According to r²SCAN, GdNpPO [Pmc2$_1$, orthorhombic] has a mean electron effective mass of 0.82 m_e.

At the r²SCAN+U level, CrPaRuO$_6$ [P-31c, trigonal] shows a mean electron effective mass of 6.10 m_e.

According to r²SCAN+U, CsRa$_2$Ni$_2$F$_9$ [R3m, rhombohedral] has a mean electron effective mass of 13.00 m_e.

At the r²SCAN+rVV10 level, TlHgInCl$_2$ [P2$_1$/m, monoclinic] shows a mean electron effective mass of 0.59 m_e.

At the r²SCAN+rVV10 level, RbMo2O2F9 [P2/c] shows a mean electron effective mass of 26.00 m_e.

At the r²SCAN+rVV10 level, KSnBr$_2$F [P2$_1$/m, monoclinic] shows a mean electron effective mass of 0.61 m_e.

According to HSE06, MgPb$_2$ZnTe$_4$ [R3m, rhombohedral] has a mean electron effective mass of 0.50 m_e.

Experiment gives unstrained InP (zincblende, F-43m) an electron mass of 0.08 m_e (298 K). At the PBEsol level, zinc-blende InP [F-43m, cubic] (sheared by +4.5% between the [001] and [110] axes) shows a mean electron effective mass of 0.05 m_e.

According to r²SCAN+rVV10, C$_{17}$H$_{18}$O [P-1, triclinic] has a mean electron effective mass of 6.70 m_e.

According to r²SCAN+U+rVV10, NaMnInCl$_4$ [P2$_1$/m, monoclinic] has a mean electron effective mass of 1.20 m_e.

According to r²SCAN+U, NiFe$_3$Sb$_2$(PO$_4$)$_6$ [R3, rhombohedral] has a mean electron effective mass of 8.00 m_e.

At the PBEsol level, AgTlGeF$_6$ [F-43m, cubic] shows a mean electron effective mass of 0.88 m_e.

According to r²SCAN, Rb2Pb(SeO3)2 [R-3m] has a mean electron effective mass of 0.47 m_e.

At the r²SCAN+rVV10 level, C$_{34}$H$_{26}$O$_4$ [P-1, triclinic] shows a mean electron effective mass of 6.90 m_e.

According to r²SCAN+D3(BJ), Be2Zn3SSe4 [R3m] has a mean electron effective mass of 0.20 m_e.

According to r²SCAN, MgCr$_5$S$_8$ [I-4m2, tetragonal] has a mean electron effective mass of 1.70 m_e.